DFT results

Crystal; Space group; Theory; Result
GaBa₂SbAs; P2₁/m; r2SCAN+rVV10; band centre from the Fermi level (filled shells, As 4p) -2.12 eV
MnZrTiSe4; Cm; DFT (r2SCAN); band centre from the Fermi level (filled shells, Se 4p) -3.75 eV
USnTe; P4/nmm; r2SCAN+rVV10; "band centre from the Fermi level (filled shells, Sn 5p) -2.23 eV; electrons per atom (filled shells, Te 5s) 1.6; band centre from the Fermi level (filled shells, Te 5s) -11.24 eV; electrons per atom (filled shells, Te 5p) 4.2; band centre from the Fermi level (filled shells, Te 5p) -2.95 eV"
Ag5GaTe6; C2/m; r2SCAN+rVV10; "band centre from the Fermi level (filled shells, Te 5s) -11.33 eV; electrons per atom (filled shells, Te 5p) 4.5; band centre from the Fermi level (filled shells, Te 5p) -2.86 eV"
NpFeCoP2; I-4m2; DFT (r2SCAN); "band centre from the Fermi level (filled shells, Co 3d) -2.50 eV; electrons per atom (filled shells, P 3p) 3.5; band centre from the Fermi level (filled shells, P 3p) -4.88 eV"
Hf₄C₂Sb; Cmcm; DFT (r2SCAN); band centre from the Fermi level (filled shells, Sb 5p) -4.14 eV
PuSbTe; P4/nmm; r2SCAN+rVV10; "band centre from the Fermi level (filled shells, Sb 5p) -2.76 eV; electrons per atom (filled shells, Te 5s) 1.5; band centre from the Fermi level (filled shells, Te 5s) -11.05 eV; electrons per atom (filled shells, Te 5p) 4.2; band centre from the Fermi level (filled shells, Te 5p) -2.69 eV"
GaY₄Se₃; Cmmm; DFT (r2SCAN); band centre from the Fermi level (filled shells, Se 4p) -4.80 eV
SnLa₂Sb; Cmcm; r2SCAN+rVV10; "band centre from the Fermi level (filled shells, Sn 5p) -1.96 eV; electrons per atom (filled shells, Sb 5s) 1.5; band centre from the Fermi level (filled shells, Sb 5s) -8.80 eV; electrons per atom (filled shells, Sb 5p) 3.7; band centre from the Fermi level (filled shells, Sb 5p) -2.00 eV"
TiGaSe₃; P2₁/m; r2SCAN+rVV10; band centre from the Fermi level (filled shells, Se 4p) -3.36 eV
Cr₂LaC₂; Fddd; DFT (r2SCAN); band centre from the Fermi level (filled shells, C 2p) -3.54 eV
SnIrS3; P21/m; r2SCAN+rVV10; band centre from the Fermi level (filled shells, S 3p) -4.06 eV
Bi₃YbSr₂Na₃; Amm2; r2SCAN+rVV10; band centre from the Fermi level (filled shells, Bi 6p) -2.45 eV
K2TlTe2; Ibam; r2SCAN+rVV10; "band centre from the Fermi level (filled shells, Te 5s) -10.59 eV; electrons per atom (filled shells, Te 5p) 4.8; band centre from the Fermi level (filled shells, Te 5p) -1.91 eV"
Bi₄CuLa₂; P-4m2; r2SCAN+rVV10; "band centre from the Fermi level (filled shells, Bi 6s) -10.59 eV; electrons per atom (filled shells, Bi 6p) 3.4; band centre from the Fermi level (filled shells, Bi 6p) -2.14 eV"
SnLa₆Sb₅; C2/m; r2SCAN+rVV10; "band centre from the Fermi level (filled shells, Sn 5p) -0.68 eV; electrons per atom (filled shells, Sb 5s) 1.5; band centre from the Fermi level (filled shells, Sb 5s) -8.30 eV; electrons per atom (filled shells, Sb 5p) 3.8; band centre from the Fermi level (filled shells, Sb 5p) -1.51 eV"